Calculated properties

Within DFT-PBEsol, Ti3W3Ge2Si (P-62m) is found to have an elastic-constant Debye temperature TD of 387.2 K.
Ga5P3Se3 (Pmm2) was studied in DFT-PBEsol, where its elastic-constant Debye temperature TD equals 315.9 K.
MgCdZnHgSe4 (Pmm2) (1 + 1 superlattice) was studied in PET-OMAD-S (machine-learned potential), where its elastic-constant Debye temperature TD equals 189.3 K.
Within DFT (r2SCAN), Cu2HgSiSTe3 (Cm) is found to have an elastic-constant Debye temperature TD of 221.8 K.
AlBSb2 (R3m) was studied in DFT (r2SCAN), where its elastic-constant Debye temperature TD equals 344.9 K.
Within DFT-PBEsol, In2Ga2AlAs5 (I-4m2) is found to have an elastic-constant Debye temperature TD of 293.0 K.
Within hybrid DFT (HSE06), Nb3WSn2 (Amm2) is found to have an elastic-constant Debye temperature TD of 373.9 K.
CoNi2B (P1) was studied in PET-OMat-S (machine-learned potential), where its elastic-constant Debye temperature TD equals 469.4 K.
Cd4AtCl7 (P1) was studied in DFT (r2SCAN), where its elastic-constant Debye temperature TD equals 85.00 K.
La2Rh2Zn (C2/c) was studied in DFT-PBEsol, where its elastic-constant Debye temperature TD equals 212.5 K.
Within DFT-PBEsol, MgRuTe (F-43m) is found to have an elastic-constant Debye temperature TD of 220.8 K.
Lu6N3S2O (C2/m) was studied in DFT-PBEsol, where its elastic-constant Debye temperature TD equals 407.4 K.
Within WC, RuNi3 (Pm-3m) (on the lattice of RuPd3) is found to have an elastic-constant Debye temperature TD of 304.1 K.
TiMo3 (P4/mmm) was studied in DFT (r2SCAN), where its elastic-constant Debye temperature TD equals 424.7 K.
Sn7Ge6Pb3 (Pm) was studied in SevenNet-l3i5 (machine-learned potential), where its elastic-constant Debye temperature TD equals 130.7 K.
ZrTaC2 (R-3m) (2 + 2 superlattice) was studied in DFT-PBEsol, where its elastic-constant Debye temperature TD equals 644.2 K.
Within DFT (LDA), Ca2BiI (R-3m) is found to have an elastic-constant Debye temperature TD of 189.9 K.
Within SevenNet-l3i5+D3(BJ) (machine-learned potential), K2In2As2O (C2/m) is found to have an elastic-constant Debye temperature TD of 190.6 K.
Within HSEsol, Sc6YInO12 (R-3) is found to have an elastic-constant Debye temperature TD of 606.5 K.
Within BEEF-vdW, Cd2PtO4 (Cmmm) is found to have an elastic-constant Debye temperature TD of 310.6 K.
LaYPdZn (F-43m) was studied in DFT-PBEsol, where its elastic-constant Debye temperature TD equals 197.4 K.
Within DFT-PBEsol, BaMgTe2 (R-3m) is found to have an elastic-constant Debye temperature TD of 193.1 K.
Within PET-OMat-S (machine-learned potential), Ga5N4As (Imm2) is found to have an elastic-constant Debye temperature TD of 514.6 K.
CaMgS2 (P4/mmm) was studied in DFT (LDA), where its elastic-constant Debye temperature TD equals 516.3 K.
Within optB88-vdW, RbLi2AsBr6 (R-3) is found to have an elastic-constant Debye temperature TD of 164.7 K.
Within DFT-PBEsol, YInSbAsO8 (I-4m2) is found to have an elastic-constant Debye temperature TD of 432.0 K.
Within DFT (r2SCAN), PtAg3 (I4/mmm) is found to have an elastic-constant Debye temperature TD of 227.1 K.
Within DFT-PBEsol, B4N2PAs (P3m1) is found to have an elastic-constant Debye temperature TD of 965.5 K.
Ca2SnF8 (C2/m) was studied in DFT-PBEsol, where its elastic-constant Debye temperature TD equals 368.2 K.
Pb2SiGe3 (Cm) was studied in hybrid DFT (HSE06), where its elastic-constant Debye temperature TD equals 249.0 K.
Within PET-OMAD-S (machine-learned potential), In3GaAl2P6 (Pmm2) is found to have an elastic-constant Debye temperature TD of 343.0 K.
Within DFT-PBEsol, Sc2SnTe4 (Cmmm) is found to have an elastic-constant Debye temperature TD of 224.9 K.